Within DFT-PBEsol, antifluorite disodium selenide (space group Fm-3m, cubic) is found to have a unit-cell volume of 311.8 Å³ and a number of atoms in the cell of 12.
Ca6FeN5 (space group Pnma) was studied in DFT-r2SCAN, where its unit cell volume (48 atoms) equals 814.1 Å³.